Cmce Ba2PdF6(100) on Amm2 BaTiO3(100) / r2SCAN+rVV10 with HSE06 band edges / valence band discontinuity ΔEv (positive if higher in Ba₂PdF₆) 0.35 eV / conduction band discontinuity ΔEc (positive if higher in Ba₂PdF₆) 0.86 eV
Rb₂PtC₂(10-10) [P-3m1] deposited on BeO(10-10) [P6₃mc] / r2SCAN+rVV10 with HSE06 band edges / valence band discontinuity ΔEv (positive if higher in Rb₂PtC₂) 6.01 eV / conduction band discontinuity ΔEc (positive if higher in Rb₂PtC₂) -2.10 eV